| crystal | symmetry | method | result |
|---|---|---|---|
| TaCoGe | F-43m | OFR2 | unit cell volume (Z = 4) 179.9 Å³ |
| BaSrMgTeO$_{6}$ | No. 216 | hybrid DFT (HSE06) | cell volume 516.8 Å³; number of atoms in the cell 40 |
| CuMn2As2O8 | P-1 | DFT (r2SCAN) | unit-cell volume 164.4 Å³; number of formula units Z 1; volume per atom 12.65 Å³ |
| VInF3 | Pm-3m | rMS-RPBEl | cell volume (5 atoms) 77.11 Å³; volume per atom 15.42 Å³ |
| TaNb$_{3}$N$_{4}$ | No. 15 | PET-OMat-S (machine-learned potential) | volume of the unit cell 348.3 Å³; number of formula units Z 4 |
| Sc$_{3}$MgB$_{4}$H | No. 156 | DFT (r2SCAN) | volume of the unit cell 108.9 Å³; number of formula units Z 1; volume per atom 12.10 Å³ |
| TlBiCdTe$_{3}$ | No. 164 | r2SCAN+rVV10 | cell volume V (12 atoms) 420.0 Å³; volume per atom 35.00 Å³ |
| defect chalcopyrite cadmium gallium selenide | - | PET-OMat-S+D3(BJ) (machine-learned potential) | cell volume V 357.8 Å³; number of atoms in the cell 14 |
| Ag$_{8}$In$_{3}$ | No. 12 | MACE-MPA-0 (machine-learned potential) | volume of the conventional unit cell 420.3 Å³; number of atoms in the cell 22 |
| copper indium telluride | No. 160 | PET-MAD-S 1.6 (machine-learned potential) | unit-cell volume (hexagonal axes) 361.7 Å³; number of atoms in the cell 12; volume per atom 30.14 Å³ |
| ZnCoFe$_{4}$O$_{8}$ | No. 160 | hybrid DFT (HSE06) | unit-cell volume (hexagonal axes, Z = 3) 446.0 Å³ |
| Sr$_{4}$Ni$_{3}$Sb | No. 25 | hybrid DFT (HSE06) | unit-cell volume (Z = 1) 226.1 Å³ |
| InGaSn | No. 107 | DFT (r2SCAN) | unit-cell volume (6 atoms) 143.6 Å³ |
| Hg4Sn4PNAs6 | P1 | SevenNet-0+D3(BJ) (machine-learned potential) | volume of the unit cell 417.2 Å³; number of atoms in the cell 16 |
| C$_{8}$H$_{2}$Ag$_{5}$N$_{5}$O$_{9}$ | No. 2 | r2SCAN+rVV10 | volume of the unit cell (Z = 2) 689.0 Å³ |
| Dy$_{3}$Sc$_{2}$S$_{7}$ | No. 12 | DFT (r2SCAN) | unit-cell volume 507.4 Å³; number of formula units Z 2 |